Simulation summary

| compound | symmetry | case | theory | result |
|---|---|---|---|---|
| Al2Si2O7 | C2/c, No. 15 | free carriers (electrons) | HSE06 with spin–orbit coupling | Seebeck coefficient at 900 K (doping 1e+18 per cm³) -529 μV/K; Seebeck coefficient at 900 K (doping 1e+19 per cm³) -333 μV/K; Seebeck coefficient at 900 K (doping 1e+20 per cm³) -152 μV/K |
| Mg2Si2AsP3 | C2, No. 5 | - | r2SCAN with spin–orbit coupling | undoped Seebeck coefficient (900 K) -434 μV/K |